Computed values

Within MACE-MPA-0 (machine-learned potential), YTiS (space group P4/nmm) is found to have a volume of the unit cell (Z = 2) of 124.0 Å³. PbCdSe2 (space group P4/mmm) was studied in PBEsol, where its volume of the unit cell (4 atoms) equals 101.5 Å³ and its volume per atom equals 25.37 Å³.